When Au<sub>4</sub>AgMg<sub>2</sub>Ca (R-3m) is calculated with r2SCAN, the states at Fermi level with spin-orbit coupling is 0.29 per eV per atom. When Bi<sub>4</sub>AuPd (P2<sub>1</sub>/c) is calculated with r²SCAN+rVV10, the states at Fermi level with spin-orbit coupling is 0.48 per eV per atom. When ScZrTe3 (C2/m) is calculated with r²SCAN+rVV10, the states at Fermi level with spin-orbit coupling is 0.50 per eV per atom. When PdAcP (P-6m2) is calculated with r2SCAN, the states at Fermi level with spin-orbit coupling is 0.23 per eV per atom.